First-principles data

Formula & Space group & Theory & Result \\
\hline
Ba2U(SH)S4 & Cmc2_1, #36 & r2SCAN+rVV10 shifted to the HSE06 gap & refractive index at 589 nm (along a) 2.44; refractive index at 589 nm (along b) 2.52; refractive index at 589 nm (along c) 2.27 \\
AgAs3O8 & C2/m, #12 & r2SCAN shifted to the HSE06 gap & refractive index at 589 nm (along b) 1.86; refractive index at 589 nm (at 38° from a) 1.89; refractive index at 589 nm (at 40° from c) 2.02 \\
Zn3AsIBr2 & Pm & r2SCAN+rVV10 shifted to the HSE06 gap & refractive index at 589 nm (at 7° from a) 2.31; refractive index at 589 nm (nearly perpendicular to the ab plane) 2.40; refractive index at 589 nm (along b) 2.42 \\
NiZrSnS3 & P2_1/m, #11 & r2SCAN+rVV10 shifted to the HSE06 gap & refractive index at 589 nm (at 14° from a) 3.67; refractive index at 589 nm (along b) 4.35; refractive index at 589 nm (at 31° from c) 5.21 \\
Ba2Mg7H18 & P-1, #2 & r2SCAN shifted to the HSE06 gap & refractive index at 589 nm (at 42° from c) 1.97; refractive index at 589 nm (at 48° from a) 1.98; refractive index at 589 nm (at 33° from b) 1.98 \\
RbAuC2 & P4/mmm, #123 & r2SCAN shifted to the HSE06 gap & refractive index at 589 nm (across c) 1.75; refractive index at 589 nm (along c) 2.65 \\
YBO2Te & Cmc2_1, #36 & r2SCAN shifted to the HSE06 gap & refractive index at 589 nm (along a) 2.66; refractive index at 589 nm (along b) 2.11; refractive index at 589 nm (along c) 2.19 \\
CdFe2I2Br6 & P-3, #147 & r2SCAN+U+rVV10 shifted to the HSE06 gap & refractive index at 589 nm (across c) 2.31; refractive index at 589 nm (along c) 4.25 \\